Computed values

delafossite PdCoO2 (R-3m), at 7.5 GPa by HISS -> D(E) averaged from about 0.2 eV below to about 0.2 eV above E$_F$ 0.065 states/eV per atom
trigonal titanium molybdenum arsenide Ti$_3$MoAs$_4$ (P$\bar{3}$m1, no. 164) by r2SCAN -> mean net atomic charge of Ti from Bader analysis 1.43 e, mean net atomic charge of Mo from Bader analysis 0.83 e, mean net atomic charge of As from Bader analysis -1.28 e
orthorhombic Nb$_2$Co$_3$Ni$_3$ intermetallic (Pmmm, no. 47) by r2SCAN+SOC -> spin magnetization 0.09 T
monoclinic thallium indium selenide Tl$_2$In$_2$Se$_3$ (P2$_1$/c, no. 14) by a learned potential, quasi-harmonic to first order, on a structure that the potential relaxed and DFT didn't -> α$_L$ (directional avg., 300 K, ML potential) 16.6 10⁻⁶/K, MLIP-predicted mean CLTE, 300 K to 1000 K 16.9 10⁻⁶/K, Grüneisen parameter γ at 300 K (MLIP) 1.07, α$_V$ K$_T$ (300 K, ML potential) 1.49 MPa/K
monoclinic C$_4$H$_{14}$CdCl$_4$N$_2$ (P2$_1$/c, no. 14) by r2SCAN+rVV10 -> G 9.3 GPa, E 24.8 GPa, Poisson's ratio ν 0.33, D$_{calc}$ 2.18 g/cm^3, K 24.5 GPa, universal anisotropy factor A$_U$ 0.89
NbAg3S4 (P-43m), holmium-for-silver substitution, under the most favorable growth conditions for the defect by r2SCAN+rVV10 with HSE06 band edges -> ΔE$_f$(q = +1) with the Fermi energy at the VBM 2.40 eV, ΔE$_f$(q = 0) with the Fermi energy at the VBM 3.49 eV, ΔE$_f$(q = -2) with the Fermi energy at the VBM 8.89 eV
monoclinic zinc manganese tantalum oxide Zn$_2$MnTa$_2$O$_8$ (C2/c, no. 15) by r2SCAN+U -> E$_f$ -2.6 eV/atom
Sc9Hf2Zr (P4/mmm) by r2SCAN -> plasma energy 2.21 eV, rms electron group velocity at E$_F$ 2.20 ×10⁵ m/s, product of resistivity and mean free path 24.6 ×10⁻¹⁶ Ω m², minimum plasma energy ħω_p 1.14 eV, highest plasma frequency ω$_p$ in any direction 2.58 eV, product of bulk resistivity and mean free path (ρ$_{0λ}$) along the optimal axis 18.5 ×10⁻¹⁶ Ω m²
tetragonal V$_3$Ru$_2$ intermetallic (P4/mmm, no. 123), (110)-oriented surface, 6.3 Å thick film by vdW-DF3-opt1 -> work function 4.9 eV
orthorhombic MgHf$_5$Pd$_6$ intermetallic (Immm, no. 71) by r2SCAN -> average Bader volume per Mg atom 6.3 Å^3, average Bader volume per Hf atom 14.1 Å^3, average Bader volume per Pd atom 23.4 Å^3
orthorhombic cesium cyanate (Ima2, no. 46) by r2SCAN shifted to the HSE06 gap -> long-wavelength index of refraction 1.60, high-frequency dielectric constant 2.56, refractive index at 589 nm 1.62, zero-frequency electronic birefringence Δn(0) 0.149, birefringence Δn at 589 nm 0.158, V-number 53
ScGa2 (Cmcm) by r2SCAN -> r2SCAN square-wire resistivity ρ (w = 8 nm, T = 300 K) 34.4 micro-ohm cm
Na2AuH5 (I4mm) by r2SCAN shifted to the HSE06 gap -> long-wavelength index of refraction 2.00, high-frequency dielectric constant 4.00, refractive index at 589 nm 2.14, zero-frequency electronic birefringence Δn(0) 0.151, birefringence Δn at 589 nm 0.263, E$_{onset}$ (direct absorption, α = 1/μm) 2.75 eV
orthorhombic germanium(II) oxide(010) surface (P2$_1$2$_1$2$_1$, no. 19) by r2SCAN -> E$_{vac}$ − E$_{VBM}$ 5.6 eV
CsKAgSeCl (Cmc21) by r2SCAN+rVV10 -> E$_f$ -1.4 eV/atom
monoclinic BaLa$_2$IrO$_6$(O$_2$) (P2/m, no. 10), at a temperature of 600 K by r2SCAN -> lattice thermal conductivity along the a axis 1.7 W m⁻¹ K⁻¹, phonon thermal conductivity along b 2.1 W m⁻¹ K⁻¹, c-axis phonon thermal conductivity k$_{ph}$ 1.4 W m⁻¹ K⁻¹